Calculations on monoclinic HfZr [Cm] with DFT (PBEsol) yield a density of 10.16 g/cm³, a mean distance to the nearest neighbour of 3.103 Å, a lattice constant a of 11.54 Å, a lattice constant b of 3.172 Å, a lattice constant c of 7.451 Å and a β of the conventional cell of 104.1 °.
Calculations on ThB6 [Pm-3m] with r2SCAN meta-GGA yield a density of 7.11 g/cm³, an energy above competing phases of -31 meV/atom, a cohesive energy of 6.68 eV/atom and a states at Fermi level of 0.20 per eV per atom. When ThB6 (Pm-3m) is measured, the density is 7.11 g/cm³ (cubic) and the cohesive energy is 6.26 eV per atom (cubic, atomization energy from thermochemical data at 298 K).
With r2SCAN meta-GGA, we obtain for trigonal lithium borofluoride (LiBF₄) [P3₁21] a density of 2.13 g/cm³, an energy above competing phases of 5 meV/atom and a cohesive energy of 5.05 eV/atom. As measured, it has a density of 1.967 g/cm³.
Calculations on monoclinic Ac₃Ir [C2/m] with r2SCAN meta-GGA yield a density of 8.64 g/cm³ and a cohesive energy of 4.92 eV/atom.
Calculations on hexagonal YCd₂ [P6/mmm] with r2SCAN meta-GGA yield a density of 7.14 g/cm³, an energy above competing phases of -34 meV/atom, a cohesive energy of 2.47 eV/atom and a states at Fermi level of 0.61 per eV per atom.
With DFT (PBE), we obtain for Ba2SiOS3 [P21/m] a density of 3.90 g/cm³, an energy above competing phases of 97 meV/atom and a cohesive energy of 4.88 eV/atom.
Calculations on hexagonal AgWF₈ [P6₃mc] with r2SCAN+U yield a density of 5.22 g/cm³ and an energy above competing phases of 69 meV/atom.
With r2SCAN+D4, we obtain for orthorhombic LiBiO₂ [Ibam] a density of 7.30 g/cm³ and an energy above competing phases of -16 meV/atom.